Calculated properties

Formula & Space group & System & Functional & Result \\
\hline
GaVF6 & R-3 & at 300 K & r²SCAN+U & lattice thermal conductivity 9.8 W/(m K); isotopically pure lattice thermal conductivity 9.8 W/(m K); lattice thermal conductivity in 100 nm grains 7.3 W/(m K); lattice thermal diffusivity 3.5 mm²/s; isochoric heat capacity 2.81 MJ/(m³ K); heat capacity weighted anharmonic linewidth percent of frequency 2.2 \\
CaPbMnCl6 & P-31c & at 300 K & r²SCAN+U+rVV10 & lattice thermal conductivity 0.88 W/(m K); isotopically pure lattice thermal conductivity 0.88 W/(m K); lattice thermal conductivity in 100 nm grains 0.78 W/(m K); lattice thermal diffusivity 0.60 mm²/s; isochoric heat capacity 1.46 MJ/(m³ K); heat capacity weighted anharmonic linewidth percent of frequency 6.9 \\
CsTmZnTe$_3$ & Cmcm & at 300 K & r²SCAN+rVV10 & lattice thermal conductivity 1.2 W/(m K); isotopically pure lattice thermal conductivity 1.2 W/(m K); lattice thermal conductivity in 100 nm grains 0.97 W/(m K); lattice thermal diffusivity 1.1 mm²/s; isochoric heat capacity 1.16 MJ/(m³ K); heat capacity weighted anharmonic linewidth percent of frequency 2.1 \\
As$_2$Te$_2$S & P$\bar{1}$ & at 600 K & r²SCAN+rVV10 & lattice thermal conductivity 0.50 W/(m K); isotopically pure lattice thermal conductivity 0.50 W/(m K); lattice thermal conductivity in 100 nm grains 0.44 W/(m K); lattice thermal diffusivity 0.36 mm²/s; isochoric heat capacity 1.38 MJ/(m³ K); heat capacity weighted anharmonic linewidth percent of frequency 5.3 \\
olivine-type Ca$_2$SiSe$_4$ & - & at 600 K & r²SCAN+rVV10 & lattice thermal conductivity 1.2 W/(m K); isotopically pure lattice thermal conductivity 1.2 W/(m K); lattice thermal conductivity in 100 nm grains 1.0 W/(m K); lattice thermal diffusivity 0.85 mm²/s; isochoric heat capacity 1.45 MJ/(m³ K); heat capacity weighted anharmonic linewidth percent of frequency 3.8 \\
CaAl$_4$Te$_7$ & Pmn2$_1$ & at 600 K & r²SCAN+rVV10 & lattice thermal conductivity (a) 0.59 W/(m K); lattice thermal conductivity (b) 0.91 W/(m K); lattice thermal conductivity (c) 0.94 W/(m K) \\
Pb$_2$OClF & Cmme & at 300 K & r2SCAN meta-GGA & lattice thermal conductivity 1.5 W/(m K); isotopically pure lattice thermal conductivity 1.5 W/(m K); lattice thermal conductivity in 100 nm grains 1.3 W/(m K); lattice thermal diffusivity 0.81 mm²/s; isochoric heat capacity 1.83 MJ/(m³ K); heat capacity weighted anharmonic linewidth percent of frequency 6.5 \\
CoMnV$_4$O$_{12}$ & P1 & at 300 K & r²SCAN+U & lattice thermal conductivity 2.4 W/(m K); isotopically pure lattice thermal conductivity 2.4 W/(m K); lattice thermal conductivity in 100 nm grains 2.1 W/(m K); lattice thermal diffusivity 1.1 mm²/s; isochoric heat capacity 2.23 MJ/(m³ K); heat capacity weighted anharmonic linewidth percent of frequency 3.5 \\
Cu$_3$PtO$_6$ & R3 & at 600 K & r2SCAN meta-GGA & lattice thermal conductivity (a) 4.5 W/(m K); lattice thermal conductivity (b) 4.5 W/(m K); lattice thermal conductivity (c) 4.5 W/(m K) \\
AgIn(SeO$_4$)$_2$ & C2/m & at 300 K & r2SCAN meta-GGA & lattice thermal conductivity 1.1 W/(m K); isotopically pure lattice thermal conductivity 1.1 W/(m K); lattice thermal conductivity in 100 nm grains 1.0 W/(m K); lattice thermal diffusivity 0.53 mm²/s; isochoric heat capacity 2.13 MJ/(m³ K); heat capacity weighted anharmonic linewidth percent of frequency 6.1 \\
Co3Cr4(PO4)6 & P-1 & at 600 K & r²SCAN+U & lattice thermal conductivity (a) 3.5 W/(m K); lattice thermal conductivity (b) 3.1 W/(m K); lattice thermal conductivity (c) 3.2 W/(m K) \\
Ti$_2$VO$_4$ & Fdd2 & at 600 K & r²SCAN+U & lattice thermal conductivity 5.0 W/(m K); isotopically pure lattice thermal conductivity 5.0 W/(m K); lattice thermal conductivity in 100 nm grains 4.0 W/(m K); lattice thermal diffusivity 1.4 mm²/s; isochoric heat capacity 3.63 MJ/(m³ K); heat capacity weighted anharmonic linewidth percent of frequency 3.0 \\